At the r2SCAN+U level, the (10-12) surface of Zn2Mo3O8 [P63mc] (remark: may be polar) shows a surface energy σ of 1.41 J/m^2.